DFT results

When Sc₄SbTe₃ (space group P6₃/mmc) is calculated with r2SCAN, harmonic, the ω_upper/ω_lower of the lowest phonon gap (r2SCAN, 1 if none) is 1.22, the zero-point vibrational energy (ZPVE) from the r2SCAN meta-GGA is 27.1 meV per atom and the lattice vibrational entropy (r2SCAN, T = 298 K) is 292.0 J/(mol K).

When Be₃Fe (space group Pm3̄m) is calculated with r2SCAN, harmonic, the ω_upper/ω_lower of the lowest phonon gap (r2SCAN, 1 if none) is 1.39, the zero-point vibrational energy (ZPVE) from the r2SCAN meta-GGA is 81.8 meV per atom and the lattice vibrational entropy (r2SCAN, T = 298 K) is 50.0 J/(mol K).